According to RPA+ on r2SCAN's orbitals, Ti migration by the interstitial mechanism in GaAs (zinc-blende, charge +1, unpaired electrons: 3) has an energy barrier for migration in three dimensions of 1.55 eV.

According to r2SCAN, interstitial Na (Na_i) diffusion in 3C-SiC (charge state +1) (remark: this method missed its lab check) has an energy barrier for migration in three dimensions of 1.96 eV.

At the HSE06 level, Be migration by the interstitial mechanism in C (diamond-cubic, charge +2) shows an energy barrier for migration in three dimensions of 1.41 eV.

At the r2SCAN level, interstitial Ni (Ni_i) diffusion in zinc-blende InP (charge state 0) shows an energy barrier for migration in three dimensions of 0.75 eV.

At the r2SCAN level, Fe migration by the interstitial mechanism in La2O3 (hexagonal, charge +1, unpaired electrons: 3) (remark: this method missed its lab check) shows a migration barrier in the (0 0 1) plane of 0.75 eV.

At the r2SCAN level, interstitial Mo (Mo_i) diffusion in rutile GeO2 (space group P42/mnm, No. 136) (charge state +5, unpaired electrons: 1) (remark: r2SCAN's barrier changed by +0.49 eV from the smaller supercell to the larger, so it may not be converged in the cell's size) shows an E_m along [0 1 0] of 2.56 eV, an upper-bound estimate of the (0 0 1) in-plane migration energy barrier of 2.68 eV and an upper bound for the barrier height of long-range 3-D migration of 2.94 eV.

At the r2SCAN level, interstitial Ca (Ca_i) diffusion in ordered zinc-blende SiGe (charge state +2) shows an energy barrier for migration in three dimensions of 1.54 eV.

According to CCSD(T) embedded in RPA+, F migration by the vacancy mechanism in YF3 (orthorhombic, charge +1) (remark: not checked against measurements) has a migration barrier for the third-shortest hop (2.58 Å) of 0.29 eV.